Calculated properties

crystal	symmetry	case	functional	defect formation enthalpy ΔH$_{f}$ [eV]
LiScW2O8	C2/c	neutral W vacancy, W-rich	r2SCAN meta-GGA	13.8
magnesium nitride	Ia-3	neutral nitrogen vacancy (V$_\text{N}$), nitrogen-rich environment	r2SCAN meta-GGA	3.9
Ta$_{5}$Se$_{2}$	-	neutral tantalum vacancy (V$_\text{Ta}$) (next to 14 Ta) in a sheet, supercell size: 28 atoms, chemical potential limit: Se-rich	DFT (PBEsol)	3.9
Cr$_{2}$Ni$_{9}$Sn	P4/mmm	neutral tin antisite on the nickel site (Sn$_\text{Ni}$) (site 1 of 4), 48-atom cell, chemical potentials of the pure elements	SevenNet-l3i5 (machine-learned potential)	2.1